DFT results

r2SCAN+rVV10 predicts that the rhombohedral BaTiF₆(011̄2)/rhombohedral Al₂O₃(011̄2) interface, coincidence cell 2 has a work of separation per unit area of 1.07 J m⁻², a shortest distance across the interface of 1.81 angstrom and an interface dipole of -0.965 eV. r2SCAN+rVV10 gives the hexagonal Nd₂O₃(0001)/trigonal Er₂O₂Se(0001) interface a work of separation per unit area of 2.41 J m⁻², a shortest distance across the interface of 2.26 angstrom and an interface dipole of -0.321 eV. r2SCAN+rVV10 gives the hexagonal MoSe₂(0001)/hexagonal MoS₂(0001) interface a work of separation per unit area of 0.39 J m⁻², a shortest distance across the interface of 3.62 angstrom and an interface dipole of -0.05 eV. r2SCAN+rVV10 gives the fluorite ThO₂(110)/rhombohedral CdCN₂(112̄0) interface a work of separation per unit area of 1.02 J m⁻², a shortest distance across the interface of 2.20 angstrom and an interface dipole of -1.18 eV. r2SCAN+rVV10 gives the orthorhombic ScAlO₃(001)/trigonal BaMg₂P₂(101̄1) interface a work of separation per unit area of 0.99 J m⁻², a shortest distance across the interface of 1.99 angstrom and an interface dipole of 0.61 eV. r2SCAN+rVV10 predicts that the cubic NiAl(111)/rhombohedral RbLuO₂(0001) interface (remark: this method failed a lab check: work of separation) has a work of separation per unit area of 0.439 J m⁻². r2SCAN+rVV10 gives the hexagonal Hf(101̄0)/cubic YZn(110) interface, coincidence cell 2 a work of separation per unit area of 2.77 J m⁻², a shortest distance across the interface of 2.72 angstrom and a Φ(Hf) − Φ(YZn) of 0.161 eV. r2SCAN+rVV10 gives the rhombohedral Bi(0001)/tetragonal TiAl(110) interface a work of separation per unit area of 1.26 J m⁻², a shortest distance across the interface of 2.84 angstrom and a Φ(Bi) − Φ(TiAl) of 0.0768 eV. r2SCAN+rVV10 gives P42/mnm CoF2(100) on F-43m GaAs(110) a work of separation per unit area of 0.80 J m⁻², a shortest distance across the interface of 1.91 angstrom and an interface dipole of 0.06 eV. r2SCAN+rVV10 predicts that the cubic LaSe(100)/hexagonal NbB₂(101̄1) interface has a work of separation per unit area of 1.98 J m⁻², a shortest distance across the interface of 2.58 angstrom and a Φ(LaSe) − Φ(NbB₂) of -2.02 eV. r2SCAN+rVV10 gives the fcc Rh(100)/rock-salt KH(100) interface (remark: this method failed a lab check: work of separation) a work of separation per unit area of 1.43 J m⁻². r2SCAN+rVV10 predicts that the orthorhombic LaCrO₃(100)/trigonal Si₃N₄(101̄0) interface has a work of separation per unit area of 3.81 J m⁻², a shortest distance across the interface of 1.66 angstrom and an interface dipole of -3.41 eV. r2SCAN+rVV10 predicts that the interface between Pt₃Sn(111) and wurtzite-type AlN(101̄0) (remark: this method failed its lab check) has an interface separation energy of 2.51 J m⁻², a metal–substrate work of adhesion Wa (not exceeding 2σ_metal) of 2.51 J m⁻² and a contact angle of 62 deg. r2SCAN+rVV10 gives the rhombohedral Sb(0001)/hexagonal AlN(112̄0) interface (remark: this method failed a lab check: work of separation) a work of separation per unit area of 0.600 J m⁻². r2SCAN+rVV10 gives R-3m Pt3Te4(0001) on Pm-3m TaIr3(111) a work of separation per unit area of 2.09 J m⁻², a shortest distance across the interface of 2.57 angstrom and a Φ(Pt₃Te₄) − Φ(TaIr₃) of -0.60 eV. r2SCAN+rVV10 predicts that P-62m Pd2Si(10-10) on Immm CsS(011) (remark: this method failed a lab check: work of separation) has a work of separation per unit area of 0.752 J m⁻².